First-principles data

compound; symmetry; method; result
TlC₃H₂Se; P-1; r²SCAN; "cell volume (Z = 4) 441.0 Å³; volume per atom 15.75 Å³"
SbNS₂F₆; C2/m; HSE06+D3(BJ); "cell volume (Z = 2) 339.2 Å³; volume per atom 16.96 Å³"
CdHg₃ZnSe₅; Imm2; r²SCAN; "cell volume 558.5 Å³; number of formula units Z 2"
FeCoPt₂; I-4m2; PBE; cell volume (Z = 2) 110.0 Å³
Sc₅Co; C2/m; r²SCAN; cell volume (12 atoms) 259.2 Å³
RhGa6; C2/c; r²SCAN; cell volume (Z = 4) 469.0 Å³
CuScAs₂O₇; C2; r²SCAN; "cell volume 277.9 Å³; number of formula units Z 2; volume per atom 12.63 Å³"
Zn₄Se₃S; Pm-3m; MACE-MPA-0 (machine-learned potential); "cell volume 149.1 Å³; number of formula units Z 1"
Cd₂SSe; P3m1; revTPSS; "cell volume 109.8 Å³; number of formula units Z 1; volume per atom 27.44 Å³"
Sr₄As₂O; I4/mmm; SevenNet-0 (machine-learned potential); "cell volume (14 atoms) 392.3 Å³; volume per atom 28.02 Å³"
LaPtSb; P6₃/mmc; PBEsol; "cell volume 147.7 Å³; number of atoms in the cell 6"
NiV2O6; P-1; r2SCAN+U+rVV10; "cell volume 288.9 Å³; number of formula units Z 3"
Li₂In₂GeS₆; Cc; HSE06; "cell volume (44 atoms) 1020 Å³; volume per atom 23.19 Å³"
Ca2NbN3; C2/c; SevenNet-l3i5+D3(BJ) (machine-learned potential); cell volume (Z = 8) 741.6 Å³
Ca₃ZnO₄; Pm-3m; rigid-ion Morse (force field); "cell volume (Z = 1) 102.5 Å³; volume per atom 12.81 Å³"
ordered Sb₂S₁.₅Te₁.₅; C2/m; optB86b-vdW; "cell volume 582.5 Å³; number of atoms in the cell 20"
bcc molybdenum; -; EAM (force field); "cell volume (2 atoms) 31.26 Å³; volume per atom 15.63 Å³"
Cs2SnBi2; Ibam; r2SCAN+rVV10; "cell volume (20 atoms) 975.2 Å³; volume per atom 48.76 Å³"
wurtzite indium monophosphide; -; Vashishta (force field); "cell volume 103.4 Å³; number of formula units Z 2; volume per atom 25.84 Å³"
chalcopyrite BeSiAs₂; -; HSEsol; "cell volume 296.3 Å³; number of formula units Z 4"
Cu11Hg4Si5Te20; I-42m; r²SCAN; "cell volume 2202 Å³; number of formula units Z 2; volume per atom 27.53 Å³"
SnGeSe₄; P-3m1; PBE+D3(BJ); "cell volume 280.9 Å³; number of formula units Z 2"
WMoGeSi₃; Amm2; r²SCAN; "cell volume 165.8 Å³; number of formula units Z 2"
Al5P2As3; I-4m2; PBEsol; "cell volume 437.1 Å³; number of formula units Z 2; volume per atom 21.85 Å³"
TaNiB; Cmcm; PBEsol; cell volume (Z = 4) 130.5 Å³
AgIn; C2/m; r2SCAN+SOC; "cell volume 84.20 Å³; number of formula units Z 2"
Nb2P4O15; P21; r²SCAN; "cell volume 590.9 Å³; number of atoms in the cell 42"
CaWON2; P21; r²SCAN; cell volume (Z = 4) 242.8 Å³
Tl5Pu3O12; P-62m; r²SCAN; cell volume (Z = 1) 367.2 Å³
LiIn₂BiSe₂; I-4m2; optB88-vdW; "cell volume 372.9 Å³; number of formula units Z 2; volume per atom 31.08 Å³"
Cd₆Te₃S₂Se; Cm; PBEsol; "cell volume 715.4 Å³; number of formula units Z 2"
Sn2Si3C5; Cm; PBE; "cell volume 252.6 Å³; number of formula units Z 2"